DFT results

Sc<sub>4</sub>Pt<sub>3</sub>Ga (R-3m, rhombohedral) was studied in r²SCAN, where its Ga-site V<sub>zz</sub> equals -2.42 ×10²¹ V/m², its asymmetry parameter η of the Ga EFG tensor equals 0.00, its unsigned quadrupole coupling constant (QCC) of Ga equals 10.0 MHz and its highest zero-field quadrupole resonance frequency of the Ga nuclei equals 5.00 MHz. Ta4V2Au3C3 (C2/c) was studied in r²SCAN, where its V-site V<sub>zz</sub> equals 1.33 ×10²¹ V/m², its asymmetry parameter η of the V EFG tensor equals 0.19, its unsigned quadrupole coupling constant (QCC) of V equals 1.67 MHz and its highest zero-field quadrupole resonance frequency of the V nuclei equals 0.357 MHz. ScInS<sub>2</sub> (R3m, rhombohedral) was studied in r²SCAN, where its Sc-site V<sub>zz</sub> equals 0.20 ×10²¹ V/m², its asymmetry parameter η of the Sc EFG tensor equals 0.00, its unsigned quadrupole coupling constant (QCC) of Sc equals 1.08 MHz, its highest zero-field quadrupole resonance frequency of the Sc nuclei equals 0.231 MHz, its In-site V<sub>zz</sub> equals -3.33 ×10²¹ V/m² and its asymmetry parameter η of the In EFG tensor equals 0.00. Hf<sub>3</sub>Fe<sub>2</sub>In (P4/mmm, tetragonal) was studied in r²SCAN, where its Fe-site V<sub>zz</sub> equals 1.59 ×10²¹ V/m², its asymmetry parameter η of the Fe EFG tensor equals 0.00, its In-site V<sub>zz</sub> equals -3.95 ×10²¹ V/m², its asymmetry parameter η of the In EFG tensor equals 0.00, its unsigned quadrupole coupling constant (QCC) of In equals 73.7 MHz and its highest zero-field quadrupole resonance frequency of the In nuclei equals 12.3 MHz. Within r²SCAN, RbH<sub>3</sub>Te (Pnnm, orthorhombic) is found to have a Rb-site V<sub>zz</sub> of 1.00 ×10²¹ V/m², an asymmetry parameter η of the Rb EFG tensor of 0.24, an unsigned quadrupole coupling constant (QCC) of Rb of 3.22 MHz, a highest zero-field quadrupole resonance frequency of the Rb nuclei of 1.62 MHz, a Te-site V<sub>zz</sub> of 85.0 ×10²¹ V/m² and an asymmetry parameter η of the Te EFG tensor of 0.06. Within r²SCAN, CaIn<sub>5</sub> (Immm, orthorhombic) is found to have a Ca-site V<sub>zz</sub> of -0.77 ×10²¹ V/m², an asymmetry parameter η of the Ca EFG tensor of 0.84, an unsigned quadrupole coupling constant (QCC) of Ca of 0.764 MHz and a highest zero-field quadrupole resonance frequency of the Ca nuclei of 0.151 MHz. Within r²SCAN+rVV10, CaYInBr<sub>6</sub> (P-31c, trigonal) is found to have an In-site V<sub>zz</sub> of 0.23 ×10²¹ V/m², an asymmetry parameter η of the In EFG tensor of 0.00, an unsigned quadrupole coupling constant (QCC) of In of 4.22 MHz, a highest zero-field quadrupole resonance frequency of the In nuclei of 0.704 MHz, a Br-site V<sub>zz</sub> of -8.88 ×10²¹ V/m² and an asymmetry parameter η of the Br EFG tensor of 0.70. Within r²SCAN+rVV10, C7H6O3S (P21/c) is found to have a S-site V<sub>zz</sub> of 17.1 ×10²¹ V/m², an asymmetry parameter η of the S EFG tensor of 0.79, an unsigned quadrupole coupling constant (QCC) of S of 28.6 MHz and a highest zero-field quadrupole resonance frequency of the S nuclei of 15.8 MHz. Within r²SCAN, Y<sub>3</sub>Ni<sub>8</sub>Ag (R3m, rhombohedral) is found to have an Ag-site V<sub>zz</sub> of -0.27 ×10²¹ V/m² and an asymmetry parameter η of the Ag EFG tensor of 0.00. Within r²SCAN, Ca2Pd6ZnB (#166) is found to have a B-site V<sub>zz</sub> of -0.34 ×10²¹ V/m², an asymmetry parameter η of the B EFG tensor of 0.00, an unsigned quadrupole coupling constant (QCC) of B of 0.333 MHz and a highest zero-field quadrupole resonance frequency of the B nuclei of 0.166 MHz. Rb2NaAlSb2 (#72) was studied in r²SCAN+rVV10, where its Rb-site V<sub>zz</sub> equals -2.37 ×10²¹ V/m², its asymmetry parameter η of the Rb EFG tensor equals 0.07, its unsigned quadrupole coupling constant (QCC) of Rb equals 7.66 MHz, its highest zero-field quadrupole resonance frequency of the Rb nuclei equals 3.83 MHz, its Na-site V<sub>zz</sub> equals 0.88 ×10²¹ V/m² and its asymmetry parameter η of the Na EFG tensor equals 0.17. Ca<sub>8</sub>Pt<sub>2</sub>Sn (C2/m, monoclinic) was studied in r²SCAN, where its Sn-site V<sub>zz</sub> equals 9.01 ×10²¹ V/m² and its asymmetry parameter η of the Sn EFG tensor equals 0.46. Within r²SCAN+rVV10, C8H6Cl4CuN4 (P21/c) is found to have a Cu-site V<sub>zz</sub> of -10.7 ×10²¹ V/m², an asymmetry parameter η of the Cu EFG tensor of 0.16, an unsigned quadrupole coupling constant (QCC) of Cu of 57.0 MHz and a highest zero-field quadrupole resonance frequency of the Cu nuclei of 28.6 MHz. Ti<sub>2</sub>IrPt (Cmmm, orthorhombic) was studied in r²SCAN, where its Ti-site V<sub>zz</sub> equals 1.30 ×10²¹ V/m², its asymmetry parameter η of the Ti EFG tensor equals 0.88, its unsigned quadrupole coupling constant (QCC) of Ti equals 7.76 MHz and its highest zero-field quadrupole resonance frequency of the Ti nuclei equals 1.53 MHz. Within r²SCAN, Rb<sub>3</sub>CoAg<sub>2</sub>H<sub>9</sub> (R-3m, rhombohedral) is found to have a Co-site V<sub>zz</sub> of 2.51 ×10²¹ V/m², an asymmetry parameter η of the Co EFG tensor of 0.00, an unsigned quadrupole coupling constant (QCC) of Co of 25.5 MHz, a highest zero-field quadrupole resonance frequency of the Co nuclei of 5.47 MHz, an Ag-site V<sub>zz</sub> of -8.84 ×10²¹ V/m² and an asymmetry parameter η of the Ag EFG tensor of 0.00. Within r²SCAN, BaSrCuGeSi<sub>2</sub> (Fmmm, orthorhombic) is found to have a Ge-site V<sub>zz</sub> of 5.97 ×10²¹ V/m², an asymmetry parameter η of the Ge EFG tensor of 0.39, an unsigned quadrupole coupling constant (QCC) of Ge of 28.3 MHz, a highest zero-field quadrupole resonance frequency of the Ge nuclei of 4.66 MHz, a Si-site V<sub>zz</sub> of 2.52 ×10²¹ V/m² and an asymmetry parameter η of the Si EFG tensor of 0.29.